Simulation summary

Crystal  Symmetry  Theory  Result
NiSc  Pm-3m  DFT-r2SCAN  mean Bader charge (Sc) 1.48 e; mean Bader charge (Ni) -1.48 e
CoCr3N  Cmcm  DFT-r2SCAN  mean Bader charge (Cr) 0.80 e; mean Bader charge (Co) -0.80 e; mean Bader charge (N) -1.61 e
RbGa(SeO4)2  C2/m  DFT-r2SCAN  mean Bader charge (Rb) 0.91 e; mean Bader charge (Ga) 2.12 e; mean Bader charge (Se) 3.01 e; mean Bader charge (O) -1.13 e
Fe2Sr4TlO9  Fmm2  r²SCAN+U  mean Bader charge (Tl) 1.38 e; mean Bader charge (Sr) 1.60 e; mean Bader charge (Fe) 1.90 e; mean Bader charge (O) -1.29 e
La2AgAl4Si3  P-4m2  DFT-r2SCAN  mean Bader charge (La) 1.34 e; mean Bader charge (Ag) -1.30 e; mean Bader charge (Al) 1.31 e; mean Bader charge (Si) -2.21 e
antifluorite K2O  -  DFT-r2SCAN  mean Bader charge (K) 0.76 e; mean Bader charge (O) -1.53 e
C14H13N3OS  P-1  r²SCAN+rVV10  mean Bader charge (C) 0.24 e; mean Bader charge (H) 0.14 e; mean Bader charge (O) -1.22 e; mean Bader charge (N) -1.32 e; mean Bader charge (S) -0.05 e
La11Ru3C18  R-3  DFT-r2SCAN  mean Bader charge (La) 1.65 e; mean Bader charge (Ru) -0.17 e; mean Bader charge (C) -0.98 e
C10H12Cl4MnN2  P-1  r²SCAN+rVV10  mean Bader charge (N) -1.35 e; mean Bader charge (H) 0.20 e; mean Bader charge (Mn) 1.35 e; mean Bader charge (C) 0.20 e; mean Bader charge (Cl) -0.75 e
C14H15NO7  P2_1  r²SCAN+rVV10  mean Bader charge (C) 0.47 e; mean Bader charge (H) 0.18 e; mean Bader charge (O) -1.15 e; mean Bader charge (N) -1.25 e
In3AgAs2Te2  P-4m2  r²SCAN+rVV10  mean Bader charge (Ag) 0.14 e; mean Bader charge (In) 0.83 e; mean Bader charge (As) -0.82 e; mean Bader charge (Te) -0.50 e
PtLi8O6  R-3  DFT-r2SCAN  mean Bader charge (Li) 0.88 e; mean Bader charge (Pt) 1.45 e; mean Bader charge (O) -1.41 e
AlNi16Y2  R3m  DFT-r2SCAN  mean Bader charge (Y) 1.76 e; mean Bader charge (Ni) -0.34 e; mean Bader charge (Al) 1.90 e
V2Ti4Ge3C3  C2/c  DFT-r2SCAN  mean Bader charge (Ti) 1.53 e; mean Bader charge (V) 1.27 e; mean Bader charge (Ge) -0.95 e; mean Bader charge (C) -1.93 e
Zn8Cu3Ba3  Immm  DFT-r2SCAN  mean Bader charge (Ba) 1.19 e; mean Bader charge (Cu) -0.45 e; mean Bader charge (Zn) -0.28 e
YSbSe3  P2_1/m  r²SCAN+rVV10  mean Bader charge (Y) 1.94 e; mean Bader charge (Sb) 1.03 e; mean Bader charge (Se) -0.99 e
Te3Br  P-1  r²SCAN+rVV10  mean Bader charge (Te) 0.18 e; mean Bader charge (Br) -0.54 e
SnFeLi2O4  C2/c  r²SCAN+U  mean Bader charge (Li) 0.91 e; mean Bader charge (Fe) 1.41 e; mean Bader charge (Sn) 2.47 e; mean Bader charge (O) -1.43 e
C18H18O2S2  P2_1/c  r²SCAN+rVV10  mean Bader charge (C) 0.08 e; mean Bader charge (H) 0.05 e; mean Bader charge (O) -1.19 e; mean Bader charge (S) 0.03 e
WTiCoO6  P-31c  r²SCAN+U  mean Bader charge (Co) 1.51 e; mean Bader charge (Ti) 2.37 e; mean Bader charge (W) 3.19 e; mean Bader charge (O) -1.18 e
Nb2CuO6  C2  r²SCAN+U  mean Bader charge (Cu) 1.31 e; mean Bader charge (Nb) 2.88 e; mean Bader charge (O) -1.18 e
C30H34Co2N4O8  P-1  r²SCAN+rVV10  mean Bader charge (N) -1.31 e; mean Bader charge (H) 0.07 e; mean Bader charge (Co) 1.37 e; mean Bader charge (C) 0.34 e; mean Bader charge (O) -1.26 e
InZnBiS4  Imma  DFT-r2SCAN  mean Bader charge (Bi) 1.40 e; mean Bader charge (Zn) 1.01 e; mean Bader charge (In) 1.45 e; mean Bader charge (S) -0.97 e
VTa  P6_3/mmc  DFT-r2SCAN  mean Bader charge (Ta) -0.05 e; mean Bader charge (V) 0.05 e